Within PET-OMAD-S (machine-learned potential), rhombohedral Al4C3 (external pressure of 10 GPa) is found to have a S at 298.15 K of 84.70 J/(mol K). Experiment gives Al4C3 (R-3m) at ambient pressure a standard entropy of 89 J/(mol K) (298 K). Within PET-OMAD-S (machine-learned potential), KZnAs in P63/mmc is found to have a S at 298.15 K of 123.27 J/(mol K). wurtzite AlN in P63mc (external pressure of 5 GPa) was studied in PET-OMAD-S (machine-learned potential), where its S at 298.15 K equals 20.64 J/(mol K). When AlN (P63mc) at ambient pressure is measured, the standard entropy is 20.17 J/(mol K) (298.15 K). Cd2SSe in P3m1 was studied in PET-OMAD-S (machine-learned potential), where its S at 298.15 K equals 160.32 J/(mol K). Within PET-OMAD-S (machine-learned potential), γ-MoC in P-6m2 (at 10 GPa) is found to have a S at 298.15 K of 26.60 J/(mol K). As measured, MoC (phase not stated) at ambient pressure has a standard entropy of 36.7 J/(mol K) (298.15 K).